First-principles data

La3InSe6 (Cmc21, No. 36) by r2SCAN+rVV10 shifted to the HSE06 gap -> calculated absorption onset energy minus bandgap 0.18 eV, optical absorption edge at 10 μm⁻¹ (direct transitions only) 3.14 eV, direct-transition absorption coefficient α(589 nm) 0.00 per μm, ideal solar conversion efficiency of a 0.5 micron thick PV cell without phonon-assisted absorption 7.8 %
CaZnHf2N4 (Cmcm, No. 63) by r2SCAN shifted to the HSE06 gap -> calculated absorption onset energy minus bandgap 0.56 eV, optical absorption edge at 10 μm⁻¹ (direct transitions only) 3.00 eV, direct-transition absorption coefficient α(589 nm) 0.69 per μm, ideal solar conversion efficiency of a 0.5 micron thick PV cell without phonon-assisted absorption 14.9 %
Tl2PdICl3 (Amm2, No. 38) by r2SCAN+rVV10 shifted to the HSE06 gap -> calculated absorption onset energy minus bandgap 0.96 eV, optical absorption edge at 10 μm⁻¹ (direct transitions only) 3.41 eV, direct-transition absorption coefficient α(589 nm) 0.10 per μm, ideal solar conversion efficiency of a 0.5 micron thick PV cell without phonon-assisted absorption 8.2 %
V5O12 (P21/c) by r2SCAN+U shifted to the HSE06 gap -> calculated absorption onset energy minus bandgap 0.05 eV, optical absorption edge at 10 μm⁻¹ (direct transitions only) 2.25 eV, direct-transition absorption coefficient α(589 nm) 8.1 per μm, ideal solar conversion efficiency of a 0.5 micron thick PV cell without phonon-assisted absorption 20.4 %